DFT (PBEsol) run on La2Pt in Pnma finished: formation energy per atom = -0.78 eV atom⁻¹
DFT (PBEsol) run on monoclinic zirconium tantalum titanium silicide (ZrTa₂TiSi₂) in Cm, No. 8 finished: formation energy per atom = -0.68 eV atom⁻¹
MACE-MPA-0 (machine-learned potential) run on monoclinic AlGa₃Sb₃As in Pm, No. 6 finished: formation energy per atom = -0.20 eV atom⁻¹
MS-B86bl run on tetragonal Y-Zn-Ag compound Y₆ZnAg in I4/mmm, No. 139 finished: formation energy per atom = -0.16 eV atom⁻¹